Simulation summary

* BaGa3 [P63/mmc]: DFT (r2SCAN) (remark: metallic, and in good metals electrons carry most of the heat) B/G 2.70, longitudinal acoustic velocity 3.21 km s⁻¹, sound velocity vT (shear mode) 1.60 km s⁻¹, vm 1.79 km s⁻¹, Debye characteristic temperature 180 K, κL,min 0.40 W/mK
* AgCd2AlS4 [No. 31]: r2SCAN+rVV10 total magnetic moment per atom 0.00 μB/atom
* Ca2NiPt4Sb3 [No. 115]: DFT (r2SCAN) N(EF) including spin-orbit coupling 0.48 per eV per atom
* Ti2TaSi6 [No. 21]: N12-SX density of states within about 0.2 eV of the Fermi energy 0.217 states/eV per atom
* C4H5AgN4S2 [No. 2]: r2SCAN+rVV10 formation energy per atom 0.01 eV atom⁻¹
* MnFeN2 [No. 160]: DFT (r2SCAN) DOS at EF 0.38 per eV per atom
* Ti4C2SbAs [No. 187]: DFT (r2SCAN) intraband plasma frequency 3.77 eV, square root of the mean-square Fermi velocity 3.68 ×10⁵ m/s, ρλ 13.5 ×10⁻¹⁶ Ω m², ωp,min 2.62 eV, ħω_p (max) 4.23 eV, ρ0λ along the best axis 10.8 ×10⁻¹⁶ Ω m²
* Zr3ZnAl [Cmcm]: DFT (r2SCAN) principal component of the electric field gradient at the zinc site -1.05 ×10²¹ V/m², EFG asymmetry (Zn) 0.02, modulus of the zinc nuclear quadrupole coupling e²Qq/h 3.09 MHz, highest nuclear quadrupole resonance frequency of zinc 0.928 MHz, principal component of the electric field gradient at the aluminum site -0.12 ×10²¹ V/m², EFG asymmetry (Al) 0.07
* In2PaBr6 [No. 14]: r2SCAN+rVV10 electron effective mass at 11° from [10−1] 18 m₀, electron effective mass at 24° from [101] 20 m₀, me*[010] 20 m₀
* F-43m GaP(100) on I-42d ZnSnP2(100), fit 3: r2SCAN+rVV10 with dielectric-dependent hybrid r2SCAN band edges (remark: not checked against measurements) valence band discontinuity ΔEv (positive if higher in GaP) -0.23 eV, conduction band discontinuity ΔEc (positive if higher in GaP) 0.29 eV
* TaWMo2Ru2Pt2 [No. 65]: r2SCAN+SOC (remark: doubtful: it includes the strain energy of another functional's geometry) alloy formation enthalpy from the Pmmm parent compounds WMoRuPt and TaMoRuPt -2.846 meV atom⁻¹
* Pb2HgSe2Cl2 [No. 12]: DFT-PBEsol calculated band-gap energy 1.46 eV
* δ-Pd2Al3: hybrid DFT (HSE06) calculated band-gap energy 0.00 eV
* Sc3Rh4In [No. 166]: DFT (r2SCAN) ε2^inter(0.5 eV) 92, ε2^inter(0.75 eV) 73, ε2^inter(1 eV) 51, ε2^inter(1.25 eV) 26, ε2^inter(1.5 eV) 19, ε2^inter(2 eV) 12
* Y5Rh4In [No. 123]: DFT (r2SCAN) principal component of the electric field gradient at the indium site -9.66 ×10²¹ V/m², EFG asymmetry (In) 0.00, modulus of the indium nuclear quadrupole coupling e²Qq/h 180 MHz, highest nuclear quadrupole resonance frequency of indium 30.1 MHz
* Ir3CuAl4 [No. 139], I4/mmm order with 42% unlike pairs: r2SCAN+SOC (remark: doubtful: it includes the strain energy of another functional's geometry) formation energy per atom -0.82 eV atom⁻¹
* KAg2GeF8 [No. 2]: DFT (r2SCAN) electron effective mass at 6° from [011] 34 m₀
* Ti2TaMo3 [Cmmm], +1% uniaxial strain along [100]: hybrid DFT (HSE06) (remark: without LO-TO splitting) highest phonon wavenumber at q = 0 (without LO–TO splitting) 260 cm^-1
* L12 Ni3Pd [No. 221]: LAK (remark: doubtful) Fermi-surface average of vF 2.557 10⁵ m/s
* YNiP [No. 194]: DFT (r2SCAN) λ 0.32, share of the total EPC constant due to the three lowest-frequency phonon branches 14 %, Tc 0.00 K, Tc (anisotropic) 0.00 K, γ (with electron-phonon mass enhancement) 4.6 mJ/(K² mol of formula units), spin-summed Fermi-level DOS 0.49 per eV per atom
* MgAu6Al5 [No. 65]: DFT (r2SCAN) unscreened free-carrier plasma energy ħω_p 7.65 eV, minimum Drude plasma frequency over polarization directions 7.49 eV, lowest plasmon frequency 15.90 eV, −ε1/ε2 at 633 nm 1.4, solar absorptance αs (opaque) 16 %, visible light transmittance of a 10 nm film 16 %
* Ba2PdPaS5 [No. 36]: r2SCAN+rVV10 occupied Pa 5f band center relative to the Fermi level -2.00 eV, n(S 3p) per atom summed over filled states 4.8, occupied S 3p band center relative to the Fermi level -2.90 eV
* Cr2NiRu [No. 123]: DFT (r2SCAN) principal component of the electric field gradient at the chromium site -0.60 ×10²¹ V/m², EFG asymmetry (Cr) 0.20, modulus of the chromium nuclear quadrupole coupling e²Qq/h 2.18 MHz, highest nuclear quadrupole resonance frequency of chromium 1.10 MHz, principal component of the electric field gradient at the nickel site 0.69 ×10²¹ V/m², EFG asymmetry (Ni) 0.00
* Y3ZrTi2N6 [No. 12]: vdW-DF3-opt1 average volume per atom 12.1 Å3/atom